Formula	Symmetry	Method	Energy above the convex hull [meV atom⁻¹]	Density [g/cm^3]
CoCsO8S2	No. 2	r²SCAN+U	3	3.52